{"compound": "CdSn4Te5", "space_group": "I4/mmm", "method": "PET-OMat-S (machine-learned potential)", "unit cell volume [Å³]": 641.4, "number of formula units Z": 2}
{"compound": "Ba2InGaO5", "space_group": "Imma", "method": "DFT (r2SCAN)", "cell volume V [Å³]": 565.9, "number of atoms in the cell": 36, "volume per atom [Å³]": 15.72}
{"compound": "antiperovskite SnLa3C", "method": "DFT (r2SCAN)", "unit cell volume [Å³]": 142.7, "number of formula units Z": 1, "volume per atom [Å³]": 28.53}
{"compound": "SbAlF6", "space_group": "R-3", "method": "hybrid DFT (HSE06)", "conventional cell volume (hexagonal axes) [Å³]": 361.3, "number of formula units Z": 3}
{"compound": "Pd3V", "space_group": "P6_3/mmc", "method": "rVV10", "cell volume [Å³]": 120.5, "number of formula units Z": 2}
{"compound": "SnO2", "space_group": "P6_222", "method": "DFT (PBE)", "unit cell volume [Å³]": 209.5, "number of formula units Z": 3}
{"compound": "Ga3AlO6", "space_group": "R3", "method": "DFT (PBEsol)", "unit cell volume (hexagonal axes) [Å³]": 283.0, "number of formula units Z": 3}
{"compound": "ordered In0.4Al0.6N", "space_group": "Cmc2_1", "method": "DFT (r2SCAN)", "unit-cell volume [Å³]": 488.4, "number of atoms in the cell": 40}
{"compound": "KI", "space_group": "Fm-3m", "method": "PBE+D3(BJ)", "unit cell volume (8 atoms) [Å³]": 343.4, "volume per atom [Å³]": 42.93}
{"compound": "BaLi2Se2", "space_group": "I4/mmm", "method": "SCAN+rVV10", "cell volume (Z = 2) [Å³]": 227.2}
{"compound": "Sn2Cu3NaO6", "space_group": "C2/m", "method": "DFT (r2SCAN)", "unit cell volume (24 atoms) [Å³]": 316.1}
{"compound": "Sr2Ca4La", "space_group": "P3m1", "method": "DFT (PBEsol)", "conventional cell volume [Å³]": 296.5, "number of atoms in the cell": 7}
{"compound": "TlRb2NaI6", "space_group": "R-3", "method": "vdW-DF3-opt1", "cell volume (hexagonal axes, Z = 3) [Å³]": 1242}
{"compound": "Ti3C2Si MAX phase", "method": "DFT (r2SCAN)", "cell volume (12 atoms) [Å³]": 144.1}
{"compound": "InGeTe3", "space_group": "R-3", "method": "PET-OMAD-S+D3(BJ) (machine-learned potential)", "volume of the conventional unit cell (hexagonal axes, Z = 6) [Å³]": 845.9}
{"compound": "SnTiBa2O6", "space_group": "Fm-3m", "method": "DFT-LDA", "volume of the conventional unit cell (Z = 4) [Å³]": 516.7, "volume per atom [Å³]": 12.92}